We ran SCAN+rVV10 on K2MgZrSe3S (space group C2/m) (C2/m chemical order, 50% hetero-pairs) (remark: doubtful: it includes the strain energy of another functional's geometry) and found that its energy relative to the Pm order is 12.40 meV/atom.